## CaTiBr5 (space group C2/c)
PBEsol results
remark: without LO-TO splitting
highest Γ-point phonon frequency: 259 cm^-1

## Mg<sub>2</sub>Ni (space group Fm-3m)
EAM (force field) results
remark: without LO-TO splitting
highest Γ-point phonon frequency: 242 cm^-1